Calculations on Rh3MnSb4 in Pmna, #53 with r2SCAN+rVV10 yield a heat of formation of -0.45 eV per atom.